Calculated properties

YScAlIn3Te6 (P1) by DFT-r2SCAN -> unit cell volume 772.1 Å³, number of atoms in the cell 24, volume per atom 32.17 Å³
AsBi2Ga3 (P3m1, no. 156) by DFT-r2SCAN -> unit cell volume 173.1 Å³, number of atoms in the cell 6
PbSrTe2 (R-3m, no. 166) by PET-OMat-S (machine-learned potential) -> volume of the conventional unit cell (hexagonal axes, Z = 3) 443.8 Å³
PtAu5 (Cmmm) by DFT-HSE06 -> unit cell volume 205.5 Å³, number of atoms in the cell 12
CCrFe2Sn (P4/mmm, no. 123) by PET-OMat-S (machine-learned potential) -> conventional cell volume (Z = 1) 58.88 Å³, volume per atom 11.78 Å³
GaNdNi (P4/nmm, no. 129) by DFT-r2SCAN -> unit cell volume 121.3 Å³, number of atoms in the cell 6, volume per atom 20.21 Å³
Nb2O8TaV (Cmm2, no. 35) by DFT-r2SCAN -> unit cell volume 277.6 Å³, number of formula units Z 2
Al3Co4Ti2 (P-3m1, no. 164) by DFT-r2SCAN -> unit cell volume (Z = 1) 115.1 Å³
CuMn(SeO4)2 (C2/m) by r2SCAN+U -> unit cell volume (Z = 2) 296.2 Å³
InLiZn (Pmma, no. 51) by DFT-r2SCAN -> volume of the unit cell 215.0 Å³, number of atoms in the cell 12
B2CsInN2 (P-6m2, no. 187) by r2SCAN+rVV10 -> cell volume V 571.9 Å³, number of atoms in the cell 24
antiperovskite CdCNi3 (Pm-3m) by MACE-MPA-0 (machine-learned potential) -> conventional cell volume 57.34 Å³, number of atoms in the cell 5, volume per atom 11.47 Å³